Calculations on AgTc on amorphous ZrO2 with r2SCAN (remark: a learned potential made the glass; this method failed a lab check: effective work function on HfO₂) yield an EWF of 4.05 eV.

Calculations on monoclinic SrCa2ScSe4 [P2/m] with r²SCAN+rVV10 yield an ε1 at 633 nm of 3.2 and an imaginary part of the dielectric function at 633 nm of 1.1.